First-principles data

compound	theory	remark	result
Zr(10-10) (P6_3/mmc) on top of Fe3Al2Si3(001) (P-1)	r2SCAN+rVV10	this method failed a lab check: work of separation	work of interfacial separation 4.14 J m-2
P63mc CdSe(0001)A on P-3m1 Ag2BaS2(0001)	r2SCAN+rVV10	-	work of interfacial separation 0.77 J m-2; minimum distance across the interface d_min 2.73 Å; dipole potential step across the interface 0.45 eV